Simulation summary

KNa$_{2}$MgH$_{5}$ (Immm, No. 71) | DFT-HSE06 | calculated band gap 3.9 eV
Rb$_{3}$La$_{3}$PaSe$_{8}$ (R-3m, No. 166) | r²SCAN+rVV10 | mean Bader charge (Rb) 0.80 e | mean Bader charge (La) 1.86 e | mean Bader charge (Pa) 2.11 e | mean Bader charge (Se) -1.26 e
spinel cadmium indium oxide (Fd-3m, No. 227), uniaxial strain ∥ [001]: +1%, transverse dimensions constant | PBE0 | lowest optical phonon at the zone centre (negative if imaginary) 90.09 cm⁻¹
strontium thioaluminate (I422, No. 97) | DFT-HSE06 | formation energy -1.6 eV/atom
TlAlOS (Pca2$_{1}$, No. 29) | r²SCAN+rVV10 | electron mass (along a) 0.36 m_e | electron mass (along c) 0.48 m_e | electron mass (along b) 37 m_e
AgHgBr$_{3}$ (P2$_{1}$/m, No. 11), (0 1 1) surface plane | r²SCAN+D4 (remark: perhaps lowered by a distortion) | surface energy 0.2 J/m2
VCu63 (Fm-3m), no spin | DFT-r2SCAN | formation energy 0.0 eV/atom
yttrium zirconate (C2/m, No. 12) | DFT-r2SCAN | volume 16 Å³/atom
BiRhF$_{6}$ (R-3, No. 148) | DFT-PBEsol | lowest optical phonon at the zone centre (negative if imaginary) 117.3 cm⁻¹ | mean electronic relative permittivity 3.813 | long-wavelength refractive index (mean over directions) 1.953
Ag3SiP7 (P21/m) | HSE06 + spin-orbit coupling | undoped Seebeck coefficient (600 K) -166 μV/K | undoped Seebeck coefficient (900 K) -103 μV/K
titanium hafnium zirconium oxide glass (Ti$_{0.54}$Hf$_{0.37}$Zr$_{0.09}$O$_{2}$) | r²SCAN+rVV10 (remark: a learned potential made the glass) | density 6.283 g/cm³ | Young's modulus 137.633 GPa | mean coordination of the cations 6.100 | mean bond length 2.032 Å | formation energy -3.489 eV/atom
Sc9Al3N2 (P-3m1), (10-10) surface | DFT-r2SCAN | work function 3.5 eV